DFT results

r2SCAN meta-GGA predicts that La3Pd2Cu4 in C2/m has an imaginary part of the interband dielectric function at 0.5 eV of 43, an imaginary part of the interband dielectric function at 0.75 eV of 42, an imaginary part of the interband dielectric function at 1 eV of 38, an imaginary part of the interband dielectric function at 1.25 eV of 29, an imaginary part of the interband dielectric function at 1.5 eV of 18 and an imaginary part of the interband dielectric function at 2 eV of 9.2. r2SCAN meta-GGA predicts that ScTaO4 in Pnc2 has a phonon free energy at 50 K of 70 meV per atom, a phonon free energy at 100 K of 69 meV per atom, a phonon free energy at 200 K of 62 meV per atom, a phonon free energy at 298 K of 47 meV per atom, a phonon free energy at 600 K of -33 meV per atom and a phonon free energy at 1000 K of -194 meV per atom.